DFT results

Formula  Space group  Functional  Magnetic moment per atom [μB per atom]
CuI5Br4  I-4  r2SCAN+rVV10  0.00
LaZn4Ga  Cmmm  r²SCAN  0.00
Ba5SrC12O12N12  R32  r2SCAN+rVV10  0.00
MnNiBeAl  F-43m  r²SCAN  0.98
NaSbTe2  P63/mmc  r²SCAN  0.00
Ag5SbTe4  Cmc21  r2SCAN+rVV10  0.00
Ba2Ge3Te  P21/m  r2SCAN+rVV10  0.00
MoCd4S2  P3m1  r2SCAN+rVV10  0.00
Cs2CaS2  R-3m  r2SCAN+rVV10  0.00
Ba2CuPdO4  Amm2  r2SCAN+rVV10  0.00
CoFe3Sc2O8  Imm2  r2SCAN+U  0.21
Tl2C6S  P-3m1  r2SCAN+rVV10  0.00
alpha-bismuth monobromide  -  r2SCAN+D4  0.00
potassium pyrophosphate (K4P2O7)  P-31m  r²SCAN  0.00
BiThTe  P4/nmm  r²SCAN  0.00
Ni6AlSe2  I-4m2  PBE  0.00
RaBiO2Br  I41/amd  r2SCAN+rVV10  0.00
silver(II) fluoride (AgF2)  I-4m2  r²SCAN  0.00
LaPtAs  I41md  r2SCAN+rVV10  0.00
EuIrSi3  I4mm  r²SCAN  0.00
CrTcF6  P4/m  r2SCAN+U  0.00
FeTi3O8  Cmmm  r2SCAN+U  0.00
LaAu2Cd3  P6/mmm  r²SCAN  0.00
AsO2Cl3  P-1  r2SCAN+D4  0.00